DFT results

| Crystal | Symmetry | Case | Functional | Result |
|---|---|---|---|---|
| Na₂Ga₂GeS₆ | Fdd2 | negative charge carriers (e⁻) | r2SCAN + spin-orbit coupling | Seebeck coefficient at 300 K (doping 1e+18 per cm³) -538 μV/K; Seebeck coefficient at 300 K (doping 1e+19 per cm³) -346 μV/K; Seebeck coefficient at 300 K (doping 1e+20 per cm³) -181 μV/K |
| BaHfSi₃O₉ | P6̄c2 | mobile holes (h⁺) | r2SCAN + spin-orbit coupling | Seebeck coefficient at 300 K (doping 1e+18 per cm³) 703 μV/K; Seebeck coefficient at 300 K (doping 1e+19 per cm³) 504 μV/K; Seebeck coefficient at 300 K (doping 1e+20 per cm³) 306 μV/K; Seebeck coefficient at 300 K (doping 1e+21 per cm³) 114 μV/K |